First-principles data

According to RPBE, tetragonal Li6GeWS8 in P-42m has a cell volume of 472.0 Å³, a number of atoms in the cell of 16 and a volume per atom of 29.50 Å³.

At the r2SCAN meta-GGA level, orthorhombic ScFeGe2 in Pbam shows a cell volume (48 atoms) of 753.6 Å³ and a volume per atom of 15.70 Å³.

According to r2SCAN meta-GGA, orthorhombic AgSi in Immm has a cell volume of 142.9 Å³ and a number of atoms in the cell of 8.

According to HSE12, cubic AuAgZn2 in Fm-3m has a cell volume (Z = 4) of 252.6 Å³.

At the r2SCAN+rVV10 level, tetragonal Zn2OS in I-42d shows a cell volume of 240.9 Å³ and a number of formula units Z of 4.

According to rVV10, Re2STe3 in P-1 has a cell volume of 297.5 Å³ and a number of atoms in the cell of 12.

At the GGA-PBEsol level, monoclinic InAl3PAs3 in Pm shows a cell volume of 187.4 Å³ and a number of atoms in the cell of 8.

At the r2SCAN+U level, triclinic SrZnMn(PO4)2 in P-1 shows a cell volume of 317.5 Å³ and a number of atoms in the cell of 26.

According to HSE06 hybrid DFT, Zn3V2O8 in Cmce has a cell volume of 581.9 Å³ and a number of formula units Z of 4.

According to r2SCAN+D3(BJ), orthorhombic LiGaSe2 in Pccm has a cell volume (Z = 2) of 185.6 Å³.

At the revPBE level, beta-SrCN2 shows a cell volume (hexagonal axes, 12 atoms) of 217.0 Å³.

According to r2SCAN+rVV10, orthorhombic Ca2Ge has a cell volume (12 atoms) of 329.0 Å³.

At the GGA-PBEsol level, spinel Cd2SiO4 shows a cell volume of 660.6 Å³ and a number of formula units Z of 8.

At the rev-vdW-DF2 level, triclinic Sr2Pb4O4BrCl3 in P1 shows a cell volume (14 atoms) of 345.6 Å³ and a volume per atom of 24.68 Å³.

At the SevenNet-0 (machine-learned potential) level, orthorhombic Y4HfZrO10 in Amm2 shows a cell volume (32 atoms) of 510.8 Å³.

According to BEEF-vdW, tetragonal Ba2GeO4 in I4/mmm has a cell volume of 216.7 Å³, a number of atoms in the cell of 14 and a volume per atom of 15.48 Å³.